First-principles data

Ta–ZnTe(110) interface by r2SCAN with HSE06 band edges (remark: this method failed a lab check: a barrier's change between two contacts on one III–V crystal; this method failed a lab check: a barrier's change between two nitrides or other such compounds on Si or Ge) → electron barrier height 0.99 eV, hole barrier height 0.97 eV
Mo2C–c-BN(110) interface by r2SCAN with HSE06 band edges (remark: this method failed its lab check) → electron barrier height 2.69 eV, hole barrier height 3.10 eV
TiN(001)/Al2O3(0001) (corundum type) interface by r2SCAN+rVV10 with HSE06 band edges → electron barrier height 3.03 eV
Fm-3m Pt(111) on R-3m B6O(0001) by r2SCAN+rVV10 with HSE06 band edges (remark: this method failed a lab check: a barrier's change between two metals on one substrate) → electron barrier height 0.814 eV, hole barrier height 1.99 eV